Calculations on Al2 Mg3 Se6 (R-3m) with r2SCAN+rVV10 yield an elastic shear modulus of 24 GPa and a Young's modulus of 61 GPa.
Calculations on Ca2Pd9Hg (P4/mmm) with r2SCAN meta-GGA yield an elastic shear modulus of 34 GPa and a Young's modulus of 92 GPa.
Calculations on Ga1 P1 (P42/mnm) with r2SCAN meta-GGA yield an elastic shear modulus of 41 GPa and a Young's modulus of 104 GPa. Experimentally, Ga1 P1 (F-43m) has a shear modulus of 56.5 GPa and a Young's modulus of 140 GPa.
Calculations on Mg1 Mn1 O4 Si1 (Imma) with r2SCAN meta-GGA yield an elastic shear modulus of 75 GPa and a Young's modulus of 196 GPa.
Calculations on Br6 Rb2 W1 (C2/m) with r2SCAN+U+rVV10 yield an elastic shear modulus of 5.9 GPa, a Young's modulus of 15.9 GPa, a Poisson ratio of 0.35, a mass per unit volume of 4.83 g/cm³, an inverse volume compressibility of 17.7 GPa and an A^U of 6.2.
With r2SCAN meta-GGA, we obtain for Cu4 Si6 Zr3 (I4/mmm) an elastic shear modulus of 94.0 GPa, a Young's modulus of 231 GPa, a Poisson ratio of 0.23, a mass per unit volume of 5.95 g/cm³, an inverse volume compressibility of 141 GPa and an A^U of 0.27.
With r2SCAN meta-GGA, we obtain for 8H-ZnS (P63mc) an elastic shear modulus of 36 GPa and a Young's modulus of 93 GPa. Experimentally, ZnS (phase not stated) has a Young's modulus of 75 GPa (CVD material). Experimentally, ZnS (β, F-43m) has a shear modulus of 31.2 GPa.
Calculations on Al2 Hf2 Ni3 Pd1 (P3m1) with r2SCAN meta-GGA yield an elastic shear modulus of 67.2 GPa, a Young's modulus of 178 GPa, a Poisson ratio of 0.32, a mass per unit volume of 9.67 g/cm³, an inverse volume compressibility of 167 GPa and an A^U of 0.07.
Calculations on Ba1 Cr2 La2 O9 Ti1 (Cmmm) with r2SCAN+U yield an elastic shear modulus of 116 GPa, a Young's modulus of 290 GPa, a Poisson ratio of 0.25, a mass per unit volume of 6.54 g/cm³, an inverse volume compressibility of 191 GPa and an A^U of 0.02.
With r2SCAN meta-GGA, we obtain for Ag5 Bi1 O4 (P21/c) an elastic shear modulus of 13.1 GPa, a Young's modulus of 36.6 GPa, a Poisson ratio of 0.40, a mass per unit volume of 8.19 g/cm³, an inverse volume compressibility of 53.8 GPa and an A^U of 1.4.
Calculations on C12H10Cl3N2Sb (P-1) with r2SCAN+rVV10 yield an elastic shear modulus of 7.2 GPa, a Young's modulus of 19.0 GPa, a Poisson ratio of 0.32, a mass per unit volume of 2.05 g/cm³, an inverse volume compressibility of 13.0 GPa and an A^U of 19.
Calculations on Ge4 Ir3 Sr2 Zn1 (P-4m2) with r2SCAN meta-GGA yield an elastic shear modulus of 29.2 GPa, a Young's modulus of 80.8 GPa, a Poisson ratio of 0.38, a mass per unit volume of 9.61 g/cm³, an inverse volume compressibility of 116 GPa and an A^U of 0.61.
With r2SCAN+rVV10, we obtain for IrBi2 (P21/c) an elastic shear modulus of 58.2 GPa, a Young's modulus of 148 GPa, a Poisson ratio of 0.27, a mass per unit volume of 13.7 g/cm³, an inverse volume compressibility of 106 GPa and an A^U of 0.66.
Calculations on Ge1 Sb1 V6 (Pm-3) with r2SCAN meta-GGA yield an elastic shear modulus of 78.8 GPa, a Young's modulus of 208 GPa, a Poisson ratio of 0.32, a mass per unit volume of 7.39 g/cm³, an inverse volume compressibility of 192 GPa and an A^U of 0.29.
With r2SCAN+rVV10, we obtain for Bi1 O1 Sb1 Sr4 (Cmcm) an elastic shear modulus of 30.1 GPa, a Young's modulus of 73.5 GPa, a Poisson ratio of 0.22, a mass per unit volume of 5.39 g/cm³, an inverse volume compressibility of 43.9 GPa and an A^U of 0.14.
Calculations on Bi1 Sr1 (P63/mmc) with r2SCAN+rVV10 yield an elastic shear modulus of 18.0 GPa, a Young's modulus of 45.9 GPa, a Poisson ratio of 0.27, a mass per unit volume of 6.30 g/cm³, an inverse volume compressibility of 33.6 GPa and an A^U of 0.52.
Calculations on LaFe3Al9 (C2/m) with r2SCAN meta-GGA yield an elastic shear modulus of 78.3 GPa, a Young's modulus of 188 GPa, a Poisson ratio of 0.20, a mass per unit volume of 4.49 g/cm³, an inverse volume compressibility of 104 GPa and an A^U of 0.17.
Calculations on As4 Ba3 Bi1 (Immm) with r2SCAN+rVV10 yield an elastic shear modulus of 20.1 GPa, a Young's modulus of 52.0 GPa, a Poisson ratio of 0.30, a mass per unit volume of 5.74 g/cm³, an inverse volume compressibility of 41.5 GPa and an A^U of 0.50.
Calculations on Sc5Ni4Au (P4/mmm) with r2SCAN meta-GGA yield an elastic shear modulus of 43.7 GPa, a Young's modulus of 116 GPa, a Poisson ratio of 0.33, a mass per unit volume of 6.67 g/cm³, an inverse volume compressibility of 117 GPa and an A^U of 0.07.
Calculations on Ca12 O32 Pd1 V7 (P1) with r2SCAN meta-GGA yield an elastic shear modulus of 37 GPa and a Young's modulus of 98 GPa.
With r2SCAN+rVV10, we obtain for C3H14Cl5N (Cc) an elastic shear modulus of 4.4 GPa, a Young's modulus of 11.4 GPa, a Poisson ratio of 0.29, a mass per unit volume of 1.45 g/cm³, an inverse volume compressibility of 9.1 GPa and an A^U of 0.48.
Calculations on Ag2 Au6 Pd3 (C2/m) with r2SCAN meta-GGA yield an elastic shear modulus of 38.8 GPa, a Young's modulus of 107 GPa, a Poisson ratio of 0.38, a mass per unit volume of 15.5 g/cm³, an inverse volume compressibility of 153 GPa and an A^U of 0.92.
With r2SCAN meta-GGA, we obtain for Cr5 Fe1 V6 (Immm) an elastic shear modulus of 62.4 GPa, a Young's modulus of 161 GPa, a Poisson ratio of 0.29, a mass per unit volume of 6.80 g/cm³, an inverse volume compressibility of 130 GPa and an A^U of 1.1.
With r2SCAN meta-GGA, we obtain for Bi1 Ga2 Sc8 (C2/m) an elastic shear modulus of 30.8 GPa, a Young's modulus of 80.0 GPa, a Poisson ratio of 0.30, a mass per unit volume of 4.81 g/cm³, an inverse volume compressibility of 66.0 GPa and an A^U of 2.5.
Calculations on Ag6MgF8 (R-3) with r2SCAN meta-GGA yield an elastic shear modulus of 17.4 GPa, a Young's modulus of 48.5 GPa, a Poisson ratio of 0.40, a mass per unit volume of 6.73 g/cm³, an inverse volume compressibility of 78.1 GPa and an A^U of 0.80.
Calculations on Bi5 Ca8 Pb1 (I-4) with r2SCAN+rVV10 yield an elastic shear modulus of 21 GPa and a Young's modulus of 53 GPa.
With r2SCAN meta-GGA, we obtain for Ca1 Cl1 H1 O1 (P63mc) an elastic shear modulus of 22 GPa and a Young's modulus of 57 GPa.
With r2SCAN meta-GGA, we obtain for Bi2 Ca2 O5 (P-1) an elastic shear modulus of 27.4 GPa, a Young's modulus of 69.0 GPa, a Poisson ratio of 0.26, a mass per unit volume of 6.43 g/cm³, an inverse volume compressibility of 44.8 GPa and an A^U of 1.0. Experiment gives it a density of 6.468 g/cm³ (from XRD lattice parameters).
Calculations on Ba2 In2 O5 (Pmm2) with r2SCAN meta-GGA yield an elastic shear modulus of 49.3 GPa, a Young's modulus of 128 GPa, a Poisson ratio of 0.30, a mass per unit volume of 6.42 g/cm³, an inverse volume compressibility of 107 GPa and an A^U of 0.14.
With r2SCAN meta-GGA, we obtain for Ga2 La1 Nb2 (I4/mmm) an elastic shear modulus of 35.7 GPa, a Young's modulus of 96.2 GPa, a Poisson ratio of 0.35, a mass per unit volume of 7.31 g/cm³, an inverse volume compressibility of 103 GPa and an A^U of 3.9.
With r2SCAN meta-GGA, we obtain for Sc9 Y1 Zr2 (P4/mmm) an elastic shear modulus of 31.7 GPa, a Young's modulus of 80.2 GPa, a Poisson ratio of 0.26, a mass per unit volume of 3.68 g/cm³, an inverse volume compressibility of 56.5 GPa and an A^U of 0.80.
Calculations on Y6BiSe4 (Cmcm) with r2SCAN+rVV10 yield an elastic shear modulus of 36 GPa and a Young's modulus of 94 GPa.